DFT results

When a Li-for-Cd substitution in Cd₂ZnSe₂S [Cmc2₁, orthorhombic] is calculated with r2SCAN+rVV10 with HSE06 band edges (remark: further charges may be stable), the acceptor ionization energy (0/-) is 0.16 eV and the transition level ε(0/-) measured down from the CBM is 1.86 eV.

When Ca8Pt2In [C2/m] is calculated with r2SCAN, the elastic modulus c46 is -2.8 GPa.